Simulation summary

| Crystal | Space group | Functional | Main EELS peak energy (TDDFT) [eV] |
|---|---|---|---|
| Re8RuOs | C2 | time-dependent r²SCAN | 29.0 |